{"formula": "tetragonal magnesium zirconate", "sg": "P4mm, tetragonal", "xc": "r2SCAN+rVV10", "cell volume [Å³]": 69.76, "number of atoms in the cell": 5}
{"formula": "tetragonal W3V", "sg": "P4/mmm, tetragonal", "xc": "r2SCAN+D3(BJ)", "conventional cell volume [Å³]": 60.17, "number of formula units Z": 1}
{"formula": "Mn5CuGe2", "sg": "Amm2", "xc": "MACE-MPA-0 (machine-learned potential)", "unit cell volume (Z = 2) [Å³]": 199.7}
{"formula": "trigonal Ru3WSi2", "sg": "P-3m1, trigonal", "xc": "r2SCAN meta-GGA", "volume of the unit cell [Å³]": 80.16, "number of atoms in the cell": 6}
{"formula": "orthorhombic Sn3Ni5Ca", "sg": "Cmcm, orthorhombic", "xc": "r2SCAN meta-GGA", "volume of the conventional unit cell (Z = 4) [Å³]": 617.8, "volume per atom [Å³]": 17.16}
{"formula": "rhombohedral Ni3Pt", "sg": "R-3m, rhombohedral", "xc": "SevenNet-l3i5 (machine-learned potential)", "cell volume (hexagonal axes) [Å³]": 150.6, "number of formula units Z": 3, "volume per atom [Å³]": 12.55}
{"formula": "monoclinic C10Br8N2", "sg": "P21/c, monoclinic", "xc": "r2SCAN+D3(BJ)-ATM", "unit cell volume (Z = 2) [Å³]": 841.3}
{"formula": "triclinic V2Ta4Sr7O21", "sg": "P1, triclinic", "xc": "r2SCAN meta-GGA", "unit-cell volume [Å³]": 435.9, "number of formula units Z": 1, "volume per atom [Å³]": 12.82}
{"formula": "monoclinic TmDy2K3Se6", "sg": "C2/m, monoclinic", "xc": "r2SCAN+rVV10", "volume of the unit cell [Å³]": 674.9, "number of formula units Z": 2}
{"formula": "tetragonal Cu2YP2Te2O4", "sg": "I4/mmm, tetragonal", "xc": "r2SCAN+D3(BJ)", "unit-cell volume [Å³]": 340.9, "number of formula units Z": 2}
{"formula": "trigonal Ra2H", "sg": "P3m1, trigonal", "xc": "r2SCAN+rVV10", "conventional cell volume (Z = 1) [Å³]": 135.3}
{"formula": "hexagonal Ni2La2SbAs", "sg": "P-6m2, hexagonal", "xc": "r2SCAN meta-GGA", "unit cell volume (6 atoms) [Å³]": 133.4}